Calculated properties

* cubic lithium nickel hydride (Li$_2$NiH$_6$) (space group #225): r2SCAN, harmonic lowest optical phonon at Γ (negative if imaginary) by r2SCAN 214 cm⁻¹, highest phonon at Γ without the LO shift by r2SCAN 2063 cm⁻¹, lowest phonon among the waves that double the cell (negative if imaginary) by r2SCAN 103 cm⁻¹, most imaginary phonon (negative, or 0 if there is none) by r2SCAN 0 cm⁻¹, top of the phonon spectrum by r2SCAN 2077 cm⁻¹, mean phonon frequency by r2SCAN 824 cm⁻¹
* orthorhombic Ba-Pt-Ag compound Ba$_2$PtAg (space group #38): r2SCAN, harmonic lowest optical phonon at Γ (negative if imaginary) by r2SCAN 52 cm⁻¹, highest phonon at Γ without the LO shift by r2SCAN 110 cm⁻¹, lowest phonon among the waves that double the cell (negative if imaginary) by r2SCAN 28 cm⁻¹, most imaginary phonon (negative, or 0 if there is none) by r2SCAN 0 cm⁻¹, top of the phonon spectrum by r2SCAN 113 cm⁻¹, mean phonon frequency by r2SCAN 70 cm⁻¹